Formula	Space group	Functional	Result
monoclinic Pb4Cd2TeSe5	C2, monoclinic	PET-MAD-S 1.6 (machine-learned potential)	unit cell volume 679.5 Å³; number of atoms in the cell 24; volume per atom 28.31 Å³
triclinic GeMoO5	P-1, triclinic	r2SCAN+rVV10	unit cell volume (14 atoms) 144.9 Å³
tetragonal Cs2HfClBr5	I4mm, tetragonal	WC	cell volume V 621.9 Å³; number of formula units Z 2
Ba2SrRuS6	I4/m	DFT-PBEsol	cell volume (Z = 2) 479.9 Å³